r2SCAN meta-GGA run on BeHg2Zn2Te5 [R3m] finished: unit cell volume (hexagonal axes) = 900.9 Å³, number of atoms in the cell = 30
r2SCAN meta-GGA run on V3AlC2 [P63/mmc] finished: unit cell volume = 130.6 Å³, number of formula units Z = 2, volume per atom = 10.88 Å³
GGA-PBEsol run on MgCdZn3Se5 [R3m] finished: unit cell volume (hexagonal axes) = 727.9 Å³, number of formula units Z = 3
HSE06 hybrid DFT run on SrZn2As2 [I4/mmm] finished: unit cell volume = 219.6 Å³, number of formula units Z = 2, volume per atom = 21.96 Å³
GGA-PBEsol run on SiO2 [Ima2] finished: unit cell volume (Z = 8) = 437.0 Å³
GGA-PBEsol run on Cs3FeO4 [I4/mmm] finished: unit cell volume (16 atoms) = 353.0 Å³, volume per atom = 22.06 Å³
r2SCAN meta-GGA run on Sr2Ag2CuO2Se2 [I4/mmm] finished: unit cell volume (Z = 2) = 328.3 Å³
SevenNet-0+D3(BJ) (machine-learned potential) run on Be2Zn3Se4Te [R3m] finished: unit cell volume (hexagonal axes) = 640.5 Å³, number of formula units Z = 3